Simulation summary

Compound; Symmetry; Functional; Remark; Result
GeZr2O6; Immm; rigid-ion Morse (force field); -; "volume of the unit cell (18 atoms) 187.1 Å³; volume per atom 10.40 Å³"
Ti2Al; I4/mmm; HISS+SOC; -; unit-cell volume (Z = 2) 97.37 Å³
KTaS3; P63mc; HSEsol; -; volume of the conventional unit cell (Z = 2) 249.6 Å³
Ag6Zn5; C2/m; DFT (r2SCAN); -; "volume of the unit cell (22 atoms) 356.4 Å³; volume per atom 16.20 Å³"
Pt4Ag6LiAu; I4/mmm; MACE-MPA-0 (machine-learned potential); -; "cell volume 400.9 Å³; number of atoms in the cell 24"
B33 ZrAl; -; optB86b-vdW; -; "volume of the unit cell 155.8 Å³; number of atoms in the cell 8"
Ge5Si2C; Cmm2; AM05; -; cell volume V (16 atoms) 304.1 Å³
Pt3Si2; P21/m; DFT (r2SCAN); -; "cell volume V 150.0 Å³; number of atoms in the cell 10; volume per atom 15.00 Å³"
ScPdAg; Fmm2; DFT (r2SCAN); -; unit-cell volume (12 atoms) 211.9 Å³
B2Al4P3As3; P3m1; DFT (PBEsol); -; "cell volume (Z = 1) 222.2 Å³; volume per atom 18.52 Å³"
LiBaInP2; Pmc21; DFT (PBE); -; unit cell volume (Z = 4) 484.4 Å³
Mg3Ta5Au4; P4/mmm; DFT (PBEsol); -; volume of the conventional unit cell (Z = 1) 210.4 Å³
Ni2CuSn; Pmmn; DFT (r2SCAN); -; unit-cell volume (Z = 2) 103.4 Å³
WNbSi3C5; P3m1; DFT (PBEsol); -; "unit cell volume 115.3 Å³; number of atoms in the cell 10"
ScSe2; Pnnm; DFT (r2SCAN); -; "volume of the conventional unit cell 293.6 Å³; number of formula units Z 4"
Pb2HfSnO6; R3; DFT (r2SCAN); -; "cell volume V (hexagonal axes, 30 atoms) 523.6 Å³; volume per atom 17.45 Å³"
Fe2O5; C2/m; PET-OMat-S (machine-learned potential); not the ground state; "cell volume V 169.0 Å³; number of formula units Z 2"
Ta5RhPt4; P4/mmm; PET-MAD-S 1.6 (machine-learned potential); -; "volume of the conventional unit cell 160.5 Å³; number of formula units Z 1; volume per atom 16.05 Å³"
Na2KBiF6; Fm-3m; DFT (PBEsol); -; cell volume V (40 atoms) 822.8 Å³
rosiaite-type lead metaantimonate; -; MS2; -; "unit cell volume (Z = 1) 131.0 Å³; volume per atom 14.55 Å³"
Eu3CaMg2; P4/mmm; MACE-MPA-0 (machine-learned potential); -; "cell volume 216.1 Å³; number of atoms in the cell 6"
Ag3O2; R-3m; DFT (r2SCAN); -; "volume of the conventional unit cell (hexagonal axes, Z = 3) 248.1 Å³; volume per atom 16.54 Å³"
bcc iron; Im-3m; DFT (PBE); -; unit-cell volume (2 atoms) 22.91 Å³
rock-salt magnesium oxide; -; vdW-DF; -; "volume of the conventional unit cell 79.95 Å³; number of atoms in the cell 8"